First-principles data

MgGa₂SnO₆ (R3) by r2SCAN -> mean Bader charge (Mg) 1.76 e, mean Bader charge (Ga) 1.99 e, mean Bader charge (Sn) 2.55 e, mean Bader charge (O) -1.38 e
Sr₃Ag₄Si₂ (C2/m) by r2SCAN -> unscreened plasma energy of free electrons 2.92 eV, least unscreened plasma energy over polarisations 0.70 eV, lowest plasmon 8.90 eV, plasmonic quality −ε1/ε2 at 633 nm 0.48, sunlight absorbed by an opaque piece 41 %, daylight through a 10 nm film 35 %
Ga₄P₂AsSb (P4̄2m) by LDA (remark: without LO-TO splitting) -> top optical phonon 340 cm⁻¹
Mg₈Pd₂Cu (C2/m) by r2SCAN -> energy of formation -0.29 eV per atom